DFT results

compound & symmetry & system & method & result \\
\hline
delafossite CuAlO2 & R-3m & +1.6% uniaxial strain along [11-20], other dimensions held & PET-OMat-S (machine-learned potential) & energy relative to the unstrained cell 2.157 meV/atom; uniaxial stress, positive in tension 4.155 GPa \\
ScBiSe3 & P2_1/m & - & r2SCAN+rVV10 & rms displacement at 298 K (Bi, a) 0.142 Å; rms displacement at 298 K (Bi, b) 0.110 Å; rms displacement at 298 K (Bi, c) 0.141 Å; rms displacement at 298 K (Sc, a) 0.100 Å; rms displacement at 298 K (Sc, b) 0.098 Å; rms displacement at 298 K (Sc, c) 0.120 Å \\